Computed values

HfRhIn (Cmcm, #63); DFT-r2SCAN; occupation n_5p per In atom: 2.4; occupied In 5p band center relative to the Fermi level: -3.50 eV
Ga2SnI8 (C2/m); r2SCAN+rVV10; occupation n_4s per Ga atom: 1.1; band center ε_4s − E_VBM of occupied Ga states: -7.27 eV; occupation n_4p per Ga atom: 1.8; occupation n_5s per Sn atom: 2.0; band center ε_5s − E_VBM of occupied Sn states: -5.27 eV; occupation n_5p per Sn atom: 1.7
Zn4Ni5Te3O18 (C2/c); r2SCAN+U; occupation n_3d per Zn atom: 9.9; band center ε_3d − E_VBM of occupied Zn states: -4.84 eV; occupation n_3d per Ni atom: 8.2; band center ε_3d − E_VBM of occupied Ni states: -2.59 eV; occupation n_5s per Te atom: 0.7; band center ε_5s − E_VBM of occupied Te states: -10.17 eV
CaLaInGa (F-43m); DFT-r2SCAN; occupation n_5p per In atom: 2.3; occupied In 5p band center relative to the Fermi level: -1.54 eV; occupation n_4s per Ga atom: 1.4; occupied Ga 4s band center relative to the Fermi level: -5.91 eV; occupation n_4p per Ga atom: 2.3; occupied Ga 4p band center relative to the Fermi level: -1.54 eV
LuGaTeO6 (P312, #149); DFT-r2SCAN; occupation n_5d per Lu atom: 1.1; band center ε_5d − E_VBM of occupied Lu states: -2.76 eV; occupation n_4f per Lu atom: 14; band center ε_4f − E_VBM of occupied Lu states: -1.67 eV; occupation n_4s per Ga atom: 0.5; band center ε_4s − E_VBM of occupied Ga states: -5.38 eV
Sr2BiAlTe5 (Cmc2_1, #36); r2SCAN+rVV10; occupation n_6s per Bi atom: 2.0; band center ε_6s − E_VBM of occupied Bi states: -10.43 eV; occupation n_6p per Bi atom: 2.5; occupation n_3p per Al atom: 1.9; occupation n_5s per Te atom: 1.8; band center ε_5s − E_VBM of occupied Te states: -10.36 eV
LaFe9Al4 (I4/mcm, #140); DFT-r2SCAN; occupation n_5d per La atom: 2.4; occupied La 5d band center relative to the Fermi level: -2.24 eV; occupation n_4f per La atom: 0.2; occupied La 4f band center relative to the Fermi level: -1.54 eV; occupation n_3d per Fe atom: 6.8; occupied Fe 3d band center relative to the Fermi level: -2.54 eV
Nb2RhIr5 (Pbam, #55); DFT-r2SCAN; occupation n_4d per Nb atom: 4.1; occupied Nb 4d band center relative to the Fermi level: -3.72 eV; occupation n_4d per Rh atom: 8.2; occupied Rh 4d band center relative to the Fermi level: -3.24 eV; occupation n_5d per Ir atom: 7.8; occupied Ir 5d band center relative to the Fermi level: -3.59 eV
tetragonal LaOCl (P4/nmm, #129); DFT-r2SCAN; occupation n_5d per La atom: 1.2; band center ε_5d − E_VBM of occupied La states: -1.81 eV; occupation n_4f per La atom: 0.2; band center ε_4f − E_VBM of occupied La states: -0.89 eV; occupation n_2p per O atom: 4.7; band center ε_2p − E_VBM of occupied O states: -1.02 eV
Ca2Cu3O4Br2 (I4/mmm, #139); r2SCAN+U; occupation n_3d per Cu atom: 9.2; band center ε_3d − E_VBM of occupied Cu states: -3.95 eV; occupation n_2p per O atom: 5.3; band center ε_2p − E_VBM of occupied O states: -3.26 eV; occupation n_4p per Br atom: 5.7; band center ε_4p − E_VBM of occupied Br states: -2.71 eV
YbAl2Si2 (P-3m1); DFT-r2SCAN; occupation n_3p per Si atom: 3.1; occupied Si 3p band center relative to the Fermi level: -3.07 eV
BiPtScO6 (P4_2nm, #102); DFT-r2SCAN; occupation n_6s per Bi atom: 1.1; band center ε_6s − E_VBM of occupied Bi states: -9.75 eV; occupation n_6p per Bi atom: 1.1; band center ε_6p − E_VBM of occupied Bi states: -5.08 eV; occupation n_5d per Pt atom: 7.5; band center ε_5d − E_VBM of occupied Pt states: -3.93 eV
AuSnTe (P2_13, #198); r2SCAN+rVV10; occupation n_5s per Te atom: 1.9; occupied Te 5s band center relative to the Fermi level: -11.59 eV; occupation n_5p per Te atom: 4.4; occupied Te 5p band center relative to the Fermi level: -3.18 eV
Ca16Mg12Ga (Cm, #8); DFT-r2SCAN; occupation n_4s per Ga atom: 1.8; occupied Ga 4s band center relative to the Fermi level: -5.74 eV; occupation n_4p per Ga atom: 3.8; occupied Ga 4p band center relative to the Fermi level: -1.42 eV
Ti6Sn5 (Immm, #71); DFT-r2SCAN; occupation n_3d per Ti atom: 3.0; occupied Ti 3d band center relative to the Fermi level: -1.35 eV; occupation n_5s per Sn atom: 1.4; occupied Sn 5s band center relative to the Fermi level: -7.65 eV; occupation n_5p per Sn atom: 3.0; occupied Sn 5p band center relative to the Fermi level: -2.86 eV
HfPdAl2 (P4/mmm); DFT-r2SCAN; occupation n_5d per Hf atom: 3.2; occupied Hf 5d band center relative to the Fermi level: -1.89 eV; occupation n_4d per Pd atom: 9.4; occupied Pd 4d band center relative to the Fermi level: -4.11 eV; occupation n_3p per Al atom: 2.2; occupied Al 3p band center relative to the Fermi level: -3.58 eV
Ni5InSe (P4/mmm); DFT-r2SCAN; occupation n_4p per Se atom: 4.5; occupied Se 4p band center relative to the Fermi level: -6.56 eV
Mn2Pd6Sn (P-1, #2); DFT-r2SCAN; occupation n_3d per Mn atom: 5.4; occupied Mn 3d band center relative to the Fermi level: -3.31 eV; occupation n_4d per Pd atom: 9.4; occupied Pd 4d band center relative to the Fermi level: -2.87 eV; occupation n_5s per Sn atom: 1.3; occupied Sn 5s band center relative to the Fermi level: -8.34 eV
CaMnFeP2 (I-4m2, #119); DFT-r2SCAN; occupation n_3d per Mn atom: 5.8; occupied Mn 3d band center relative to the Fermi level: -3.25 eV; occupation n_3d per Fe atom: 6.9; occupied Fe 3d band center relative to the Fermi level: -2.64 eV; occupation n_3p per P atom: 4.2; occupied P 3p band center relative to the Fermi level: -4.17 eV
VNiPd2As2 (Pmc2_1, #26); DFT-r2SCAN; occupation n_4s per As atom: 1.6; occupied As 4s band center relative to the Fermi level: -12.54 eV; occupation n_4p per As atom: 3.7; occupied As 4p band center relative to the Fermi level: -4.90 eV
Ta3GeB (Cmcm, #63); DFT-r2SCAN; occupation n_2p per B atom: 2.6; occupied B 2p band center relative to the Fermi level: -3.59 eV
Y8GeTe3S3 (R-3m, #166); r2SCAN+rVV10; occupation n_4d per Y atom: 2.2; occupied Y 4d band center relative to the Fermi level: -3.00 eV; occupation n_4s per Ge atom: 1.4; occupied Ge 4s band center relative to the Fermi level: -8.55 eV; occupation n_4p per Ge atom: 3.2; occupied Ge 4p band center relative to the Fermi level: -2.08 eV
BaSiTeO6 (P-31c, #163); DFT-r2SCAN; occupation n_5p per Ba atom: 5.9; band center ε_5p − E_VBM of occupied Ba states: -9.61 eV; occupation n_3p per Si atom: 0.9; band center ε_3p − E_VBM of occupied Si states: -4.19 eV; occupation n_5s per Te atom: 0.8; band center ε_5s − E_VBM of occupied Te states: -9.14 eV
Rb3Y3PuTe8 (R-3m, #166); r2SCAN+rVV10; occupation n_5s per Te atom: 1.7; band center ε_5s − E_VBM of occupied Te states: -9.94 eV; occupation n_5p per Te atom: 4.7; band center ε_5p − E_VBM of occupied Te states: -1.53 eV